DFT results

r2SCAN+rVV10 predicts that (C4N4S4Cl2)(PF6) in C2/c has a ⟨q_Bader⟩(C) of 0.66 e, a ⟨q_Bader⟩(P) of 4.00 e, a ⟨q_Bader⟩(N) of -0.99 e, a ⟨q_Bader⟩(S) of 0.63 e, a ⟨q_Bader⟩(Cl) of -0.11 e and a ⟨q_Bader⟩(F) of -0.83 e.
r2SCAN+rVV10 gives Rb6I5Br in C2/m a ⟨q_Bader⟩(Rb) of 0.83 e, a ⟨q_Bader⟩(I) of -0.82 e and a ⟨q_Bader⟩(Br) of -0.85 e.
DFT (r2SCAN) gives Ag7S5 in C2/m a ⟨q_Bader⟩(Ag) of 0.48 e and a ⟨q_Bader⟩(S) of -0.68 e.
DFT (r2SCAN) gives GaNO2Zn2 in Cmc21 a ⟨q_Bader⟩(Zn) of 1.23 e, a ⟨q_Bader⟩(Ga) of 1.76 e, a ⟨q_Bader⟩(O) of -1.31 e and a ⟨q_Bader⟩(N) of -1.60 e.
DFT (r2SCAN) gives Ga3Sn4 in C2/m a ⟨q_Bader⟩(Ga) of -0.08 e and a ⟨q_Bader⟩(Sn) of 0.06 e.
DFT (r2SCAN) gives matlockite-type BrFPb a ⟨q_Bader⟩(Pb) of 1.45 e, a ⟨q_Bader⟩(Br) of -0.65 e and a ⟨q_Bader⟩(F) of -0.80 e.
DFT (r2SCAN) gives Ga11Hf3ZnZr in P4mm a ⟨q_Bader⟩(Hf) of 1.30 e, a ⟨q_Bader⟩(Zr) of 1.27 e, a ⟨q_Bader⟩(Zn) of -0.33 e and a ⟨q_Bader⟩(Ga) of -0.44 e.
DFT (r2SCAN) predicts that Ag4As in I4/m has a ⟨q_Bader⟩(Ag) of 0.08 e and a ⟨q_Bader⟩(As) of -0.31 e.
DFT (r2SCAN) predicts that Nb2O12Y5 in C2/m has a ⟨q_Bader⟩(Y) of 2.25 e, a ⟨q_Bader⟩(Nb) of 2.63 e and a ⟨q_Bader⟩(O) of -1.38 e.
DFT (r2SCAN) predicts that Ga2Sc5 in Ibam has a ⟨q_Bader⟩(Sc) of 1.07 e and a ⟨q_Bader⟩(Ga) of -2.68 e.
DFT (r2SCAN) gives Fe6Ga6Ti in Immm a ⟨q_Bader⟩(Ti) of 1.34 e, a ⟨q_Bader⟩(Fe) of -0.06 e and a ⟨q_Bader⟩(Ga) of -0.17 e.
DFT (r2SCAN) predicts that GeRh2Y2 in C2/c has a ⟨q_Bader⟩(Y) of 1.64 e, a ⟨q_Bader⟩(Rh) of -1.37 e and a ⟨q_Bader⟩(Ge) of -0.54 e.
DFT (r2SCAN) predicts that SrAg2Au10 in Fmmm has a ⟨q_Bader⟩(Sr) of 1.51 e, a ⟨q_Bader⟩(Ag) of 0.17 e and a ⟨q_Bader⟩(Au) of -0.18 e.
r2SCAN+U gives CaNi2O4 in C2/m a ⟨q_Bader⟩(Ca) of 1.56 e, a ⟨q_Bader⟩(Ni) of 1.44 e and a ⟨q_Bader⟩(O) of -1.11 e.
DFT (r2SCAN) gives Ba2CeO6Ru in Fm-3m a ⟨q_Bader⟩(Ba) of 1.59 e, a ⟨q_Bader⟩(Ce) of 2.25 e, a ⟨q_Bader⟩(Ru) of 1.90 e and a ⟨q_Bader⟩(O) of -1.22 e.
r2SCAN+U+rVV10 predicts that Br2H6MnN2 in C2/m has a ⟨q_Bader⟩(Mn) of 1.41 e, a ⟨q_Bader⟩(N) of -1.21 e, a ⟨q_Bader⟩(H) of 0.42 e and a ⟨q_Bader⟩(Br) of -0.74 e.
DFT (r2SCAN) predicts that Au10CaCu2 in Fmmm has a ⟨q_Bader⟩(Ca) of 1.52 e, a ⟨q_Bader⟩(Cu) of 0.33 e and a ⟨q_Bader⟩(Au) of -0.22 e.
DFT (r2SCAN) gives CCuO5Sr2 in I4/m a ⟨q_Bader⟩(Sr) of 1.63 e, a ⟨q_Bader⟩(Cu) of 1.08 e, a ⟨q_Bader⟩(C) of 2.36 e and a ⟨q_Bader⟩(O) of -1.34 e.
r2SCAN+rVV10 predicts that CrO3 in Amm2 has a ⟨q_Bader⟩(Cr) of 2.18 e and a ⟨q_Bader⟩(O) of -0.73 e.
r2SCAN+U predicts that Br8NpRbSn2 in P2/m has a ⟨q_Bader⟩(Rb) of 0.85 e, a ⟨q_Bader⟩(Np) of 2.00 e, a ⟨q_Bader⟩(Sn) of 1.24 e and a ⟨q_Bader⟩(Br) of -0.67 e.
DFT (r2SCAN) predicts that BaY2PtO5 in P4/mbm has a ⟨q_Bader⟩(Ba) of 1.54 e, a ⟨q_Bader⟩(Y) of 2.20 e, a ⟨q_Bader⟩(Pt) of 0.70 e and a ⟨q_Bader⟩(O) of -1.33 e.
r2SCAN+rVV10 predicts that Br2Cl2Nb in Immm has a ⟨q_Bader⟩(Nb) of 1.97 e, a ⟨q_Bader⟩(Br) of -0.46 e and a ⟨q_Bader⟩(Cl) of -0.52 e.
r2SCAN+rVV10 predicts that Sc2S2BrCl in Pmm2 has a ⟨q_Bader⟩(Sc) of 1.91 e, a ⟨q_Bader⟩(S) of -1.24 e, a ⟨q_Bader⟩(Br) of -0.64 e and a ⟨q_Bader⟩(Cl) of -0.70 e.
DFT (r2SCAN) gives AlCoHfZn in F-43m a ⟨q_Bader⟩(Hf) of 1.34 e, a ⟨q_Bader⟩(Co) of -1.58 e, a ⟨q_Bader⟩(Zn) of -0.87 e and a ⟨q_Bader⟩(Al) of 1.11 e.
DFT (r2SCAN) predicts that Ca4FeSn8 in Pmm2 has a ⟨q_Bader⟩(Ca) of 1.35 e, a ⟨q_Bader⟩(Fe) of -0.19 e and a ⟨q_Bader⟩(Sn) of -0.65 e.
DFT (r2SCAN) predicts that BeCd4S5 in I-4 has a ⟨q_Bader⟩(Cd) of 0.93 e, a ⟨q_Bader⟩(Be) of 1.68 e and a ⟨q_Bader⟩(S) of -1.08 e.
DFT (r2SCAN) gives Al3GaLi4O8 in R-3m a ⟨q_Bader⟩(Li) of 0.90 e, a ⟨q_Bader⟩(Ga) of 1.97 e, a ⟨q_Bader⟩(Al) of 2.58 e and a ⟨q_Bader⟩(O) of -1.66 e.
r2SCAN+rVV10 predicts that Na2Sr3Cl8 in C2/m has a ⟨q_Bader⟩(Na) of 0.89 e, a ⟨q_Bader⟩(Sr) of 1.62 e and a ⟨q_Bader⟩(Cl) of -0.83 e.
r2SCAN+rVV10 gives Br5CdCsSr in C2/c a ⟨q_Bader⟩(Cs) of 0.86 e, a ⟨q_Bader⟩(Sr) of 1.59 e, a ⟨q_Bader⟩(Cd) of 1.04 e and a ⟨q_Bader⟩(Br) of -0.70 e.
DFT (r2SCAN) predicts that MoRh3Ga2 in P4/mmm has a ⟨q_Bader⟩(Mo) of 0.77 e, a ⟨q_Bader⟩(Rh) of -0.68 e and a ⟨q_Bader⟩(Ga) of 0.64 e.
r2SCAN+rVV10 predicts that KLi2LaCl6 in R3 has a ⟨q_Bader⟩(K) of 0.87 e, a ⟨q_Bader⟩(Li) of 0.91 e, a ⟨q_Bader⟩(La) of 2.13 e and a ⟨q_Bader⟩(Cl) of -0.80 e.
DFT (r2SCAN) gives O9Sc2Te3 in P21/c a ⟨q_Bader⟩(Sc) of 2.16 e, a ⟨q_Bader⟩(Te) of 2.38 e and a ⟨q_Bader⟩(O) of -1.28 e.